compound & symmetry & case & functional & remark & result & experimental value \\
\hline
CuMg$_{4}$O$_{5}$ & I4/mmm, #139 & - & r2SCAN+U & - & real part ε$_{1}$ of the complex permittivity for 633 nm light 2.7; imaginary relative permittivity (2nk) at 633 nm 0.94 & - \\
IrSb$_{2}$(001) & P2$_{1}$/c, #14 & Sb termination above Sb and Ir & r2SCAN & - & work function 4.6 eV & - \\
Sr2ScTaS6 & P21/c & - & r2SCAN with spin–orbit coupling & The undoped crystal's own electrons and holes change the coefficient by 10 μV/K or more up to 10¹⁸ per cm³ at 900 K, and the second set's often at heavier doping and lower temperature too. Those values hang on the gap, and on giving electrons and holes the same relaxation time. r2SCAN usually makes a gap too narrow. HSE06 gives these bands a gap of 1.62 eV & electrical conductivity per relaxation time σ/τ of the undoped material in its most conductive direction at 600 K 0.00011 ×10¹⁸ per Ω m s; electrical conductivity per relaxation time σ/τ of the undoped material in its most conductive direction at 900 K 0.010 ×10¹⁸ per Ω m s; electrical conductivity divided by relaxation time (undoped, second-best conducting axis, 600 K) 8.3e-05 ×10¹⁸ per Ω m s; electrical conductivity divided by relaxation time (undoped, second-best conducting axis, 900 K) 0.0081 ×10¹⁸ per Ω m s; undoped electrical conductivity over relaxation time along the third principal axis at 600 K 8e-05 ×10¹⁸ per Ω m s; undoped electrical conductivity over relaxation time along the third principal axis at 900 K 0.0074 ×10¹⁸ per Ω m s & - \\
Sc$_{2}$O$_{2}$S & Fddd, #70 & - & r2SCAN & - & shortest Sc–O bond length 2.07 Å; shortest Sc–S bond length 2.66 Å & - \\
FeAl3 & P42/mnm & electrons & r2SCAN with spin–orbit coupling & The undoped crystal's own electrons and holes change the coefficient by 10 μV/K or more up to 10¹⁸ per cm³ at 300 K, up to 10²⁰ at 600 K and up to 10²⁰ at 900 K, and the second set's often at heavier doping and lower temperature too. Those values, of which some even have their sign reversed, hang on the gap, and on giving electrons and holes the same relaxation time. HSE06 gives these bands a gap of 0.65 eV & thermoelectric power at 600 K and a carrier density of 1e+18 cm⁻³ 111 μV K⁻¹; thermoelectric power at 600 K and a carrier density of 1e+19 cm⁻³ -35 μV K⁻¹; thermoelectric power at 600 K and a carrier density of 1e+20 cm⁻³ -269 μV K⁻¹; thermoelectric power at 600 K and a carrier density of 1e+21 cm⁻³ -137 μV K⁻¹ & - \\
cubic GaN(100)/cubic Sc$_{2}$O$_{3}$(100) & - & - & r2SCAN+rVV10 & - & work of separation 3.41 J/m^2; minimum distance across the interface d$_{min}$ 1.79 Å; dipole-induced potential shift at the interface 0.923 eV & - \\
Pd4In3Sn3 & Pm & - & PET-OMat-S (machine-learned potential) & - & K$_{0}$ 78 GPa & - \\
Ag2 Hg1 S2 Sn1 Te2 & Fmm2 & - & r2SCAN+rVV10 & - & reflectivity (450 nm) 28 %; reflectivity (550 nm) 29 %; reflectivity (633 nm) 31 %; reflectivity (650 nm) 31 % & - \\
Fe$_{2}$NiAl$_{4}$ & I4/mmm, #139 & - & r2SCAN & - & unscreened intraband plasma energy 1.90 eV; minimum unscreened plasma energy over polarizations 1.79 eV; lowest plasmon excitation energy 17.87 eV; −Re(ε)/Im(ε) at a wavelength of 633 nm 0.33; solar absorptance α$_{s}$ (opaque) 40 %; visible light transmittance of a 10 nm film 26 % & - \\
monoclinic ZnAs$_{2}$ & - & - & the study of doping limits (r2SCAN, against HSE06's band edges) & - & depth of the n-type pinning level below the bottom of the conduction band -0.41 eV; p-type dopability limit above the valence band edge -0.77 eV & - \\
CsTlVCl$_{6}$ & C2, #5 & - & HSE06 & - & largest magnitude of the magnetisation integrated over one V-centred atomic sphere 0.96 μ_B & - \\
amorphous B$_{31}$Co$_{13}$Fe$_{46}$Hf$_{10}$ & - & - & r2SCAN & a learned potential made the glass & harmonic specific heat at 500 K 0.423 kJ/(kg K); harmonic specific heat at 600 K 0.433 kJ/(kg K) & - \\
As$_{2}$Se$_{3}$ & C2/m, #12 & under 4.5 GPa & LDA & - & calculated direct band gap 0.530 eV & As2Se3 (phase not stated) at ambient pressure: smallest direct gap = 2.0 eV (single crystal, 300 K, optical absorption) \\
Ba7Sr8VO16 & R-3m & - & r2SCAN0 & - & ρ 5.61 g/cc; E$_{hull}$ (compound itself excluded from the hull) 70 meV per atom & - \\
Ca2RhAgN & P4/mmm & - & PBEsol+DMFT & - & largest long-lived d-shell local moment in the paramagnetic state 0.069 μ_B; instantaneous d-shell moment (maximum over sites) 1.154 μ_B; quasiparticle mass renormalization 1.048 & - \\
1T-IrTe$_{2}$ & - & - & optB86b-vdW & - & ρ 10.10 g/cc; E$_{hull}$ (compound itself excluded from the hull) 25 meV per atom; DOS at E$_{F}$ 0.61 per eV per atom & density = 10.3 g/cm³ (X-ray density) \\
HfVO$_{4}$(100) & Pmmm, #47 & 7.7 Å thick film & PBEsol & - & average DOS within approximately ±0.2 eV of the Fermi level 0.354 states/eV per atom; spin polarization near the Fermi level 94.44 %; largest single-site spin moment (m$_{max}$) 1.014 μ_B & - \\
ScTiAu$_{4}$Al$_{2}$ & P4/mmm, #123 & - & r2SCAN & - & ε$_{2}$ at 0.5 eV excluding the intraband (Drude) term 40; ε$_{2}$ at 0.75 eV excluding the intraband (Drude) term 35; ε$_{2}$ at 1 eV excluding the intraband (Drude) term 33; ε$_{2}$ at 1.25 eV excluding the intraband (Drude) term 26; ε$_{2}$ at 1.5 eV excluding the intraband (Drude) term 20; ε$_{2}$ at 2 eV excluding the intraband (Drude) term 17 & - \\
Zn2NI & Pnma & at 300 K & r2SCAN & - & a-axis lattice thermal conductivity 1.6 W m-1 K-1; LTC along the b-axis 1.9 W m-1 K-1; phonon thermal conductivity parallel to c 1.4 W m-1 K-1 & - \\
Sr$_{5}$NbN$_{5}$ & Pbcm, #57 & at a temperature of 600 K & r2SCAN & - & third-order anharmonic force in classically sampled thermal configurations as a percent of the harmonic force 21; 100 × τ$_{4ph}$⁻¹/τ$_{total}$⁻¹ for heat-carrying modes 10; off-diagonal contribution to lattice thermal conductivity in percent 35 & - \\
H2Ba2SOI2 & Cm & - & rev-vdW-DF2 & - & calculated energy band gap 3.3 eV & - \\
Bi$_{2}$SbS$_{2}$ & C2/m, #12 & lattice fixed to that of Bi$_{2}$AsS$_{2}$ & LDA & - & average DOS within approximately ±0.2 eV of the Fermi level 0.066 states/eV per atom & - \\
Ba$_{2}$Sr$_{3}$Mg$_{3}$ & Immm, #71 & - & r2SCAN & - & ρλ product along the least favorable axis 59.5 ×10⁻¹⁶ Ω m²; current spin polarization 12 % & - \\
RaO & P6$_{3}$/mmc, #194 & - & MS0 & - & calculated direct band gap 2.807 eV & - \\
Ta$_{4}$SiC$_{2}$ & Cmcm, #63 & - & r2SCAN & - & total magnetic moment per atom 0.0 μB/atom & - \\
Lu3TlN & Pm-3m & - & r2SCAN & - & formation energy per atom -1.1 eV atom⁻¹ & - \\
C$_{15}$H$_{16}$Br$_{2}$Cl$_{2}$O$_{4}$V & P2/c, #13 & - & r2SCAN+rVV10 & - & formation energy per atom -0.3 eV atom⁻¹ & - \\
TaCu$_{3}$Po$_{4}$(211) & P$\bar{4}$3m, #215 & - & r2SCAN+rVV10 & - & surface formation energy 0.6 J/m^2 & - \\
Li2ZnGeS4 & Pc & - & r2SCAN & - & V$_{zz}$(Zn) -0.89 ×10²¹ V/m²; asymmetry parameter of the electric field gradient at Zn 0.58; Zn quadrupolar coupling constant C$_{Q}$ (absolute value) 2.62 MHz; highest zero-field quadrupole resonance frequency of the Zn nuclei 0.744 MHz; V$_{zz}$(Ge) 0.50 ×10²¹ V/m²; asymmetry parameter of the electric field gradient at Ge 0.68 & - \\
pyrochlore Lu$_{2}$Ge$_{2}$O$_{7}$ & Fd$\bar{3}$m, #227 & n-type conduction & HSE06 with spin–orbit coupling & - & thermoelectric power at 600 K and a carrier density of 1e+18 cm⁻³ -439 μV K⁻¹; thermoelectric power at 600 K and a carrier density of 1e+19 cm⁻³ -246 μV K⁻¹; thermoelectric power at 600 K and a carrier density of 1e+20 cm⁻³ -89 μV K⁻¹ & - \\
Sc6AuZn5 & Cmmm & - & r2SCAN & - & unscreened intraband plasma energy 3.55 eV; minimum unscreened plasma energy over polarizations 2.93 eV; lowest plasmon excitation energy 13.06 eV; solar absorptance α$_{s}$ (opaque) 48 %; visible light transmittance of a 10 nm film 32 %; spectral width of the indefinite-permittivity range 0.00 eV & - \\
Ba$_{3}$Pd$_{2}$Zn$_{2}$ & Immm, #71 & - & r2SCAN & - & resistivity temperature coefficient α at 300 K 0.34 % per K; resistivity ρ at T = 77 K 13 uOhm cm; electrical resistivity ρ at 300 K of a 8 nm wire oriented along the most favourable of the three axes 64 uOhm cm; current-weighted carrier mean free path ℓ (300 K) 4.7 nm; τ$_{Drude}$ (300 K) 9.1 fs; electronic thermal conductivity κ$_{e}$ at 300 K estimated using the Wiedemann-Franz law 13 W m-1 K-1 & - \\